Calculated properties

When cubic Co2GaGe (space group No. 225) is calculated with HSEsol, the cell volume V (Z = 4) is 183.3 Å³ and the volume per atom is 11.46 Å³.
When tetragonal Bi2CuO4 (space group No. 139) is calculated with r2SCAN+D3(BJ), the cell volume V is 190.4 Å³ and the number of formula units Z is 2.